Sc3Cu6Ga5 (space group Immm); r2SCAN meta-GGA; ε″ (interband, 3 eV): 11; ε″ (interband, 5 eV): 9.4
SrSnSSe (space group Pmm2); PET-OMat-S (machine-learned potential); min. optical phonon freq. at Γ (imag. as negative): -51.20 cm⁻¹